First-principles data

## V5S8 in C2/m, #12
r²SCAN results
remark: other calculations of this phase find no net moment
net moment per formula unit: 9.00 μB

## Heusler TiCo2Mn in Fm-3m
rSCAN results
remark: doubtful
total spin moment per formula unit: 5.01 μB

## Hg2Be2AuAlTe6 in C2
r2SCAN+rVV10 results
M_tot: 0.00 μB per formula unit

## Ti2VZn in P4_2/mmc, #131
r²SCAN results
total magnetic moment: 0.00 μB/formula unit

## KAgF4 in P4/mmm
GGA-PBE results
total spin moment: 0.00 μB per formula unit

## ThSbTe in P4/nmm
vdW-DF-cx results
magnetic moment per formula unit: 0.00 μB

## LiSiBO4 in I-4, #82
r2SCAN+rVV10 results
net magnetic moment: 0.00 μB per formula unit

## Si3As2S3 in P4_2/mnm, #136
r2SCAN+rVV10 results
net magnetic moment: 0.00 μB/formula unit